crystal, symmetry, theory, result
rhombohedral BiSbSTe₂, R3m, PBE+D3(BJ), "cell volume V (hexagonal axes, Z = 3) 441.9 Å³"
monoclinic C₁₀H₁₆B₂N₂O₂, C2/c, r2SCAN+rVV10, cell volume V 1107 Å³; number of atoms in the cell 128
orthorhombic Ti₃WAl₈, Amm2, PBEsol, cell volume V 368.2 Å³; number of formula units Z 2; volume per atom 15.34 Å³
orthorhombic BaAg₂InSn, Imm2, PET-MAD-S 1.6 (machine-learned potential), cell volume V (10 atoms) 270.8 Å³; volume per atom 27.08 Å³